O6RhSr2Zr (C2/m) | hybrid DFT (HSE06) | theoretical energy gap 0.5 eV
Ge2InSe (P3m1), carriers: electrons | HSE06 with spin-orbit coupling where it matters, over all directions | me* 0.08 mₑ
Mg3In2Sn (P4/mmm) | DFT (r2SCAN) | ρλ figure of merit along the worst transport axis 11.8 ×10⁻¹⁶ Ω m²
ordered LaIn0.5Ga2Al1.5 (P-4m2) | DFT (r2SCAN) | Al 3p PDOS per atom integrated over occupied states 2.0 | centroid of the occupied Al 3p PDOS (EF = 0) -3.98 eV
Rh2P (111)/LuTaO4 (010) | r2SCAN+rVV10 (remark: this method failed a lab check: work of separation) | work of separation (WoS) 0.81 J/m^2
Ca6PSr2 (Fm-3m) | DFT (r2SCAN) | heat of formation -0.3 eV/atom
Ba2MgSi2O7 (C2/c), N on O's site, site 4e at 0 0.33 0.25 | r2SCAN with HSE06 band edges | number of unpaired electrons in the +1 charge state 2 | number of unpaired electrons in the 0 charge state 1 | number of unpaired electrons in the -1 charge state 0.00
lead(II) oxalate (PbC2O4) (P-1) | r2SCAN+rVV10 | modulus of rigidity (G) 15.0 GPa | modulus of elasticity in tension 38.9 GPa | Poisson's ratio σ 0.30 | volumetric mass density 5.47 g/cm³ | hydrostatic bulk modulus 26.3 GPa | Ranganathan–Ostoja-Starzewski anisotropy index 7.1
BaO6RbWY (P4/nmm), (001) surface plane | DFT (r2SCAN) | E_surf 0.9 J/m^2
BaPdCuIn (R3m) | DFT (r2SCAN) | ρλ figure of merit along the worst transport axis 39.6 ×10⁻¹⁶ Ω m²
CaHf4O24P6 (R-3) | DFT (r2SCAN) | elastic tensor component C11 148 GPa | elastic tensor component C12 41.5 GPa | elastic tensor component C13 76.7 GPa | elastic tensor component C33 134 GPa | elastic tensor component C44 63.3 GPa | elastic tensor component C14 -11.3 GPa
chalcopyrite silver indium diselenide | PET-MAD-S 1.6 (machine-learned potential) | lowest zone-centre optic mode frequency (negative when imaginary) 13.28 cm⁻¹
AlB3Ga2N2Sb4 (Cm) | DFT (PBEsol) | θD from elastic constants 342.1 K
AgCu2In3Mg3 (P-62m) | DFT (r2SCAN) | plasma energy ħω_p 6.48 eV | rms Fermi velocity ⟨v_F²⟩^(1/2) 10.1 ×10⁵ m/s | product of electrical resistivity ρ and carrier mean free path λ 12.5 ×10⁻¹⁶ Ω m² | minimum plasma frequency 6.00 eV | ωp,max 7.35 eV | best-axis ρλ 10.2 ×10⁻¹⁶ Ω m²
Cu15Pd2Sr2 (R-3m) | DFT (r2SCAN) | ρλ figure of merit along the worst transport axis 15.6 ×10⁻¹⁶ Ω m²
In3Ag2Co2Sb3 (P3m1), at 4 GPa | vdW-DF2 | theoretical energy gap 0.0 eV